1. Mg3STe2 (#164), +2% equibiaxial strain in (10-10), other strain components zero: PET-OMAD-S+D3(BJ) (machine-learned potential) lowest optical phonon at the zone centre (negative if imaginary) 71.94 cm⁻¹